DFT results

| crystal | space group | theory | result |
|---|---|---|---|
| GaV3O8 | Cm | r2SCAN+DMFT at 600 K, paramagnetic | largest instantaneous local magnetic moment along one axis from DMFT 1.58 Bohr magnetons; maximum persistent local magnetic moment along one axis in the paramagnetic state (DMFT) 0.90 Bohr magnetons |
| Ba3VO5 | I4/mcm | PBEsol+DMFT at 600 K, paramagnetic | largest instantaneous local magnetic moment along one axis from DMFT 1.56 Bohr magnetons; maximum persistent local magnetic moment along one axis in the paramagnetic state (DMFT) 0.97 Bohr magnetons; calculated energy gap of the paramagnetic state from dynamical mean-field theory 0.27 eV |